formula  space group  system  theory  remark  result
trigonal Cl2Fe2O7P2  P-3  -  DFT (r2SCAN)  -  magnetic moment 0.00 μB/atom
hexagonal PtSb2Ti6  P-62m  -  DFT (r2SCAN)  -  main component Vzz of the EFG tensor at Sb 7.31 ×10²¹ V/m²; η of the EFG at Sb 0.00; Sb quadrupolar coupling constant CQ (absolute value) 96.0 MHz; Sb NQR frequency ν_NQR (highest line) 28.8 MHz
orthorhombic Cu14PdPt  Amm2  -  DFT (r2SCAN)  -  N(EF) with SOC 0.31 per eV per atom
hexagonal Al3Ga3Zn  P63/m  -  DFT (r2SCAN)  -  free-carrier plasma energy without interband screening 10.49 eV; smallest eigenvalue of the unscreened plasma frequency tensor 10.42 eV; energy of the lowest-lying plasmon 14.39 eV; plasmonic figure of merit −ε′/ε″ at 633 nm 6.9; total solar absorptance of an opaque surface 4 %; luminous transmittance of a 10 nm thick film 9 %
hexagonal Cs3IO  P63/mmc  -  DFT (r2SCAN)  -  crystal density 4.36 g/cm³; E_coh 2.68 eV/atom
monoclinic LiO12P4Yb  C2/c  -  DFT (r2SCAN)  -  O 2p orbital occupancy per atom 5.0; VBM-referenced center of mass of the occupied O 2p partial DOS -2.81 eV
high-pressure monoclinic NbS3  -  600 K  r²SCAN+rVV10  metallic, and in good metals electrons carry most of the heat; the lattice part leaves out scattering by electrons, so may be too high  lattice thermal conductivity κL 3.8 W m⁻¹ K⁻¹; monoisotopic lattice thermal conductivity 3.8 W m⁻¹ K⁻¹; lattice thermal conductivity of a polycrystal with 100 nm grains 2.8 W m⁻¹ K⁻¹; lattice heat diffusivity 1.8 mm²/s; volumetric heat capacity at constant volume 2.12 MJ/(m³ K); specific-heat-weighted anharmonic phonon linewidth in percent of frequency 2.0
Ba2Zn3Sn4Ge  P-4m2  -  DFT (r2SCAN)  -  Ba 5p orbital occupancy per atom 6.0; normalized first moment of the occupied Ba 5p projected density of states about EF -14.18 eV; Zn 3d orbital occupancy per atom 10; normalized first moment of the occupied Zn 3d projected density of states about EF -7.69 eV; Sn 5s orbital occupancy per atom 1.7; normalized first moment of the occupied Sn 5s projected density of states about EF -7.38 eV